DFT results

crystal; space group; case; method; remark; result
HfNbMn2; P4/mmm; -; PBEsol+DMFT; -; electronic heat capacity coefficient γ 12.604 mJ/(mol K²)
rhombohedral CaRu₃O₁₂; R3c, #161; -; r2SCAN; -; "energy above hull 134 meV/atom; cohesive energy 4.47 eV/atom; states at Fermi level 0.49 per eV per atom; unenhanced Sommerfeld coefficient 18.6 mJ/(mol K²); density 2.98 g/cm³"
orthorhombic MnAl₂AsO₈; Cmmm, #65; -; r²SCAN+U; -; "isochoric heat capacity (50 K) 7 J/(mol K); isochoric heat capacity (100 K) 47 J/(mol K); isochoric heat capacity (200 K) 142 J/(mol K); isochoric heat capacity (298 K) 202 J/(mol K); isochoric heat capacity (600 K) 269 J/(mol K); isochoric heat capacity (1000 K) 288 J/(mol K)"
BaNi6Al12; R-3m; -; r2SCAN; -; "energy above hull 88 meV/atom; cohesive energy 4.32 eV/atom; states at Fermi level 0.24 per eV per atom; unenhanced Sommerfeld coefficient 10.6 mJ/(mol K²); density 4.57 g/cm³"
rhombohedral Sr₂CaMg₉; R3̄m, #166; -; r2SCAN; -; "energy above hull 35 meV/atom; cohesive energy 1.82 eV/atom; states at Fermi level 0.66 per eV per atom; unenhanced Sommerfeld coefficient 18.6 mJ/(mol K²); density 2.07 g/cm³"
monoclinic Pd₄Pt₃Cu; C2/m, #12; -; r2SCAN; -; "energy above hull 29 meV/atom; cohesive energy 4.71 eV/atom; states at Fermi level 1.36 per eV per atom; unenhanced Sommerfeld coefficient 25.60 mJ/(mol K²); density 15.18 g/cm³; formation energy with spin-orbit coupling -0.054 eV/atom"
tetragonal MgMn₂B₂; I4/mmm, #139; -; PBEsol+DMFT; -; electronic heat capacity coefficient γ 27.200 mJ/(mol K²)
Cu5Sn2S7; Cc; -; r2SCAN; -; "energy above hull 11 meV/atom; cohesive energy 3.76 eV/atom; states at Fermi level 0.38 per eV per atom; unenhanced Sommerfeld coefficient 12.5 mJ/(mol K²); density 4.74 g/cm³; formation energy with spin-orbit coupling -0.426 eV/atom"
rhombohedral Ca₂Ni₇; R3̄m, #166; -; r2SCAN; -; "energy above hull 0.0 meV/atom; cohesive energy 4.19 eV/atom; states at Fermi level 0.72 per eV per atom; unenhanced Sommerfeld coefficient 15.21 mJ/(mol K²); density 6.51 g/cm³"
T′-La₂CuO₄; -; +3% biaxial strain in the (110) plane, other dimensions held; PBEsol+DMFT; doubtful: the run may have ended in a false, metastable or unconverged electronic or spin state; electronic heat capacity coefficient γ 2.072 mJ/(mol K²)
cubic TaFe₄Cd; F4̄3m, #216; -; PBEsol+DMFT; -; electronic heat capacity coefficient γ 74.16 mJ/(mol K²)
tetragonal AgAlSiS₄; I4̄, #82; -; r2SCAN; -; "isochoric heat capacity (50 K) 40.6 J/(mol K); isochoric heat capacity (100 K) 79.8 J/(mol K); isochoric heat capacity (200 K) 126.7 J/(mol K); isochoric heat capacity (298 K) 148.4 J/(mol K); isochoric heat capacity (600 K) 167.3 J/(mol K); isochoric heat capacity (1000 K) 171.5 J/(mol K)"
tetragonal NbVCu₂Ge₄; P4mm, #99; -; r2SCAN; -; "energy above hull 36 meV/atom; cohesive energy 4.49 eV/atom; states at Fermi level 0.23 per eV per atom; unenhanced Sommerfeld coefficient 4.32 mJ/(mol K²); density 8.01 g/cm³"
monoclinic Li₂Cd₅O₅; C2/m, #12; -; r2SCAN; -; "energy above hull 48 meV/atom; cohesive energy 3.18 eV/atom; states at Fermi level 0.04 per eV per atom; unenhanced Sommerfeld coefficient 1.1 mJ/(mol K²); density 6.79 g/cm³"
orthorhombic DyCoSn; Pnma, #62; -; r2SCAN; -; "energy above hull 51 meV/atom; states at Fermi level 0.51 per eV per atom; unenhanced Sommerfeld coefficient 3.63 mJ/(mol K²); density 9.03 g/cm³; net moment without 4f moments 0.00 μB per formula unit; formation energy with spin-orbit coupling -0.508 eV/atom"
tetragonal La₄CoBi₂; I4/mmm, #139; -; r²SCAN+rVV10; -; "energy above hull 15 meV/atom; cohesive energy 4.64 eV/atom; states at Fermi level 0.70 per eV per atom; unenhanced Sommerfeld coefficient 11.62 mJ/(mol K²); density 7.73 g/cm³; formation energy with spin-orbit coupling -0.766 eV/atom"
WNi2Pd5; Pbam; -; r2SCAN; -; "energy above hull 75 meV/atom; cohesive energy 4.74 eV/atom; states at Fermi level 0.57 per eV per atom; unenhanced Sommerfeld coefficient 10.72 mJ/(mol K²); density 12.46 g/cm³; formation energy with spin-orbit coupling -0.012 eV/atom"
a-SnO₂-In₂O₃-ZnO (molar ratio 71.3:14.9:13.8); -; -; r²SCAN+rVV10; a learned potential made the glass; "vibrational entropy at 300 K 2.49 k_B per atom; zero-point energy 65.7 meV/atom"
Ca2NiZn; Amm2; -; r2SCAN; -; "energy above hull 23 meV/atom; cohesive energy 2.74 eV/atom; states at Fermi level 0.56 per eV per atom; unenhanced Sommerfeld coefficient 5.32 mJ/(mol K²); density 3.55 g/cm³"
amorphous Cr₅₀Al₂₅C₂₅ alloy; -; -; r2SCAN; a learned potential made the glass; "vibrational entropy at 300 K 2.42 k_B per atom; zero-point energy 61.6 meV/atom"
Ti2FeAl3; P63/mmc; (10-10) surface, 13.1 Å film; PBEsol+DMFT; -; electronic heat capacity coefficient γ 27.864 mJ/(mol K²)
cubic Mo₂ZnO₄; Fd3̄m, #227; +1.5% uniaxial strain along [110]; PBEsol+DMFT; doubtful: the k-mesh, or the interpolation on it, may be too coarse; electronic heat capacity coefficient γ 6.678 mJ/(mol K²)
trigonal HfZrRuN₃; P3m1, #156; -; PBEsol+DMFT; -; electronic heat capacity coefficient γ 4.950 mJ/(mol K²)
orthorhombic Pt₃Cu₅; Cmmm, #65; -; r2SCAN; -; "energy above hull 18 meV/atom; cohesive energy 4.72 eV/atom; states at Fermi level 0.45 per eV per atom; unenhanced Sommerfeld coefficient 8.40 mJ/(mol K²); density 14.39 g/cm³; formation energy with spin-orbit coupling -0.142 eV/atom"